Computed values

r²SCAN+D4 predicts that Li3Ge4Cl11 (C2) has a density ρ of 2.60 g/cc and a decomposition energy ΔEd (compound minus competing phases) of 55 meV/atom. DFT (LDA) gives RhVO4 (Pnma) a density ρ of 5.22 g/cc. DFT-PBE predicts that the (0 0 1) surface of tetragonal IrPd2NiGe2 (#115) (12.9 Å slab) has a WF of 4.61 eV. DFT-PBE gives trigonal LiAlSe2 (#156) a total magnetic moment per atom of 0.00 μB/atom.